Computed values

Formula & Functional & Remark & Result \\
\hline
glassy Zr0.57Ti0.22Bi0.21O1.895 & r²SCAN with HSE06's shift & a learned potential made the glass & calculated E_g (Tauc) 3.902 eV; index of refraction (n) for 633 nm light 2.321 \\
glassy As19Se81 & r²SCAN with HSE06's shift & a learned potential made the glass; this method failed a lab check: Tauc gap, between like materials & calculated E_g (Tauc) 1.515 eV \\
glassy Al0.46B0.38Zr0.16O1.58 & r²SCAN with HSE06's shift & a learned potential made the glass & calculated E_g (Tauc) 5.832 eV; index of refraction (n) for 633 nm light 1.732 \\
glassy Ge16Sb7Se70Te7 & r²SCAN with HSE06's shift & a learned potential made the glass; this method failed a lab check: Tauc gap, between like materials & calculated E_g (Tauc) 1.493 eV \\
glassy Al0.53B0.39P0.08O1.58 & r²SCAN with HSE06's shift & a learned potential made the glass & calculated E_g (Tauc) 6.829 eV; index of refraction (n) for 633 nm light 1.575 \\
amorphous La57Hf35Al8 oxide & r²SCAN with HSE06's shift & a learned potential made the glass & calculated E_g (Tauc) 5.47 eV; index of refraction (n) for 633 nm light 2.030 \\
glassy Ta0.77La0.23O2.27 & r²SCAN with HSE06's shift & a learned potential made the glass & calculated E_g (Tauc) 4.780 eV; index of refraction (n) for 633 nm light 2.093 \\
amorphous As10Se90 & r²SCAN with HSE06's shift & a learned potential made the glass; this method failed a lab check: Tauc gap, between like materials & calculated E_g (Tauc) 1.543 eV \\
glassy Ta0.82Si0.18O2.41 & r²SCAN with HSE06's shift & a learned potential made the glass & calculated E_g (Tauc) 4.825 eV; index of refraction (n) for 633 nm light 1.972 \\
glassy Ta0.5Ti0.3Pb0.2O2.05 & r²SCAN with HSE06's shift & a learned potential made the glass & calculated E_g (Tauc) 4.08 eV; index of refraction (n) for 633 nm light 2.248 \\